Simulation summary

Crystal  Space group  Method  Remark  Result
anti-Ruddlesden-Popper Ca4Sb2O  #139  r2SCAN+rVV10  -  total magnetic moment 0.00 μB per formula unit
ilmenite-type NiTiO3  -  r2SCAN  -  net moment 0.00 μB/formula unit
Zn3Al2SeS5  #146  r2SCAN+rVV10  -  magnetic moment per formula unit 0.00 μB
IrBi2  #162  r2SCAN  -  total spin moment per formula unit 0.00 μB
LiZrCu2  #225  r2SCAN  -  magnetic moment 0.00 μB/formula unit
AgMnFeO4  #10  r2SCAN+U  -  total magnetic moment 0.00 μB/formula unit
Sillén-type BaBiO2Br  Cmcm  HSEsol  -  total moment μ_tot 0.00 μB per formula unit
Cs3P2Br9  #160  r2SCAN+rVV10  -  magnetic moment per formula unit 0.00 μB
Y2Pt3Si  #64  r2SCAN  -  total moment μ_tot 0.00 μB per formula unit
SrHgHf2O6  R32  r2SCAN+rVV10  -  net moment 0.00 μB/formula unit
half-Heusler NbRuSb  #216  r2SCAN  -  net moment per formula unit 0.00 μB
Sc2MnRu5B2  #127  r2SCAN  -  magnetic moment 2.09 μB/formula unit
SnWO4  #9  HSE06  -  magnetic moment 0.00 μB per formula unit
KTl2Cl3  #65  r2SCAN  -  total spin moment 0.00 μB/formula unit
MoTe2  #194  HSE06+D3  -  net moment 0.00 μB/formula unit
Tb4SnSe3  #139  r2SCAN+rVV10  4f moments left out  net moment per formula unit 0.00 μB